1. monoclinic Zr2S3 in C2/m, (001) facet: r2SCAN meta-GGA work function 3.1 eV
2. Sc2Co3Ga in R-3m, (20-25) surface: r2SCAN meta-GGA work function 3.6 eV
3. tetragonal SnZnRu4Ta2 in P4/mmm, (111) facet: r2SCAN meta-GGA work function 4.0 eV
4. tetragonal TiSc4N5 in I4/mmm, (101) facet, outermost layer a half layer of Sc, subsurface N and Ti: r2SCAN meta-GGA work function 3.4 eV
5. orthorhombic Pt2HoSi in Pnma, (101) facet, outermost layer Ho, subsurface Ho and Pt2Si: r2SCAN meta-GGA work function 3.2 eV
6. hexagonal Al3NiNb2 in P6_3/mmc, (10-11) facet, outermost layer 2 Al, subsurface Ni: r2SCAN meta-GGA work function 4.7 eV
7. Heusler InPd2Y, (111) facet, outermost layer In, subsurface Pd: r2SCAN meta-GGA work function 4.2 eV
8. trigonal La2KTe3 in P-3m1, (10-13) facet: r2SCAN+rVV10 work function 2.7 eV
9. CoAl6 in Cmcm, (111) surface, ending in Al over Al, Al and Al: r2SCAN meta-GGA work function 4.2 eV
10. hexagonal Sn3Cu10 in P6_3/m, (10-11) facet, outermost layer 2 Cu, subsurface Cu: r2SCAN meta-GGA work function 4.4 eV
11. cubic Ga3OsTb in Pm-3m, (100) facet, outermost layer 4 Ga, subsurface TbOs2: r2SCAN meta-GGA work function 3.8 eV
12. monoclinic Y5LaS6 in C2/m, (001) facet, outermost layer a half layer of LaY2, subsurface 3 S: r2SCAN meta-GGA work function 3.0 eV